Pb4Zr3O10 in I4/mmm was studied in PBEsol, where its conventional cell volume (34 atoms) equals 500.0 Å³.
Within HSE06, CsLiS in No. 166 is found to have a unit cell volume (hexagonal axes, Z = 6) of 581.8 Å³.
Within r2SCAN+rVV10, Zn₂AuSbO₆ in No. 24 is found to have a unit cell volume of 940.8 Å³, a number of atoms in the cell of 80 and a volume per atom of 11.76 Å³.
TiSi₃C₄ in No. 156 was studied in PBEsol, where its conventional cell volume equals 87.77 Å³ and its number of formula units Z equals 1.
Within r²SCAN, BaNi₂Zn₃ in No. 63 is found to have a conventional cell volume of 426.0 Å³ and a number of atoms in the cell of 24.
orthorhombic LiBH₄ was studied in LAK, where its unit-cell volume equals 206.4 Å³ and its number of formula units Z equals 4.
MgSnZn₂Te₄ in No. 12 was studied in r²SCAN, where its cell volume (16 atoms) equals 419.5 Å³.
SrSnSSe in No. 25 was studied in SCAN, where its unit cell volume (Z = 1) equals 113.4 Å³.
Within LDA, WC-type NbN in P-6m2 is found to have a volume of the conventional unit cell (2 atoms) of 21.38 Å³.
ScMn₂SbO₆ in No. 225 was studied in PBEsol (remark: not the ground state), where its unit cell volume equals 490.0 Å³ and its number of formula units Z equals 4.
Within r2SCAN+D4, Bi4GeTe4 in P-3m1 is found to have a unit cell volume of 299.7 Å³ and a number of formula units Z of 1.
Within PBE+U, CdMnV₂O₆ in No. 51 is found to have a volume of the unit cell of 321.2 Å³, a number of formula units Z of 2 and a volume per atom of 16.06 Å³.
LaZn₂HgSi in No. 107 was studied in PBEsol, where its conventional cell volume equals 197.3 Å³ and its number of atoms in the cell equals 10.
Within r²SCAN, Y₂Pt₂In in No. 71 is found to have a volume of the conventional unit cell (Z = 2) of 219.9 Å³.
Ni in Im-3m was studied in PBEsol, where its cell volume V equals 20.91 Å³ and its number of atoms in the cell equals 2.
Within r²SCAN, CaHg₂O₂ in No. 166 is found to have a unit cell volume (hexagonal axes) of 293.9 Å³ and a number of formula units Z of 3.